Calculated properties

NpPdCsTe3 in P21/m, no. 11 was studied in r²SCAN+rVV10, where its field gradient Vzz (Cs) equals -4.63 ×10²¹ V/m², its field gradient's asymmetry (Cs) equals 0.51, its quadrupole coupling size (Cs) equals 0.384 MHz, its highest NQR line (Cs) equals 0.080 MHz, its field gradient Vzz (Pd) equals -10.6 ×10²¹ V/m² and its field gradient's asymmetry (Pd) equals 0.90.
Fe8Co3 in C2/m was studied in DFT-r2SCAN, where its bulk modulus equals 196 GPa.
MoSi2-type AlAu2 in I4/mmm, no. 139 (+1% biaxial strain parallel to (001)) was studied in DFT-PBEsol, where its volume equals 16 Å³/atom.
Cu2Sr2Ba in P4/mbm, no. 127 was studied in DFT-r2SCAN, where its reflectance (450 nm) equals 51 %, its reflectance (550 nm) equals 59 %, its reflectance (633 nm) equals 59 % and its reflectance (650 nm) equals 59 %.
CdLi2SiS4(110) surface in Pmn21, no. 31 (top layer Cd, then S, from the bulk band edges) was studied in DFT-HSE06, where its surface ionization energy equals 6.6 eV.
Within r²SCAN+rVV10, a film of NiSi2(111) [Fm-3m] on TbPO4(110) [I41/amd] is found to have a shortest distance across of 1.78 Å and an interface dipole of 0.584 eV.
Zr3NiPt2Zn2Al in Amm2 was studied in DFT-r2SCAN, where its mean Bader basin volume (Zr) equals 13.7 Å³, its mean Bader basin volume (Ni) equals 19.1 Å³, its mean Bader basin volume (Pt) equals 25.9 Å³, its mean Bader basin volume (Zn) equals 15.2 Å³ and its mean Bader basin volume (Al) equals 9.2 Å³.
Within r²SCAN+rVV10, As–Se–S glass (7 at.% As, 24 at.% Se and 69 at.% S) (remark: a learned potential made the glass) is found to have a density of 2.715 g/cm³, a Young's modulus of 10.426 GPa, a mean coordination of 2.060, a mean bond length of 2.172 Å and a formation energy of 0.080 eV/atom.
Within a learned potential, Ge–Sb–Te glass (23 at.% Ge, 11 at.% Sb and 66 at.% Te) is found to have a density of 5.557 g/cm³, a number density of 29.276 atoms/nm³ and a mean coordination of 2.852.
Within DFT-PBEsol, Zn3Hg3Se4Te2 in Cm, no. 8 (-0.8% biaxial strain parallel to (100)) is found to have an energy relative to the unstrained cell of 0.841 meV/atom and a mean in-plane stress, positive in tension of -0.560 GPa.
SnGeInOx glass (Sn:Ge:In = 43:29:28) was studied in r²SCAN+rVV10 (remark: a learned potential made the glass; this method failed its lab check; its conductivities tend to be low), where its Allen-Feldman thermal conductivity (600 K) equals 0.849 W/(m K).
SiC4H8Br4 in P-421c, no. 114 was studied in DFT-r2SCAN, where its bulk modulus equals 7 GPa.